First-principles data

formula & symmetry & system & theory & remark & result \\
\hline
Al$_{2}$Au$_{2}$Sr(100) & P4/nmm & 8.9 Å film & WC & doubtful: it includes the strain energy of another functional's geometry & surface energy 1.15 J/m² \\
AsCu$_{3}$S$_{2}$Se$_{2}$ & C2 & - & HSE & - & calculated VBM–CBM gap 0.25 eV \\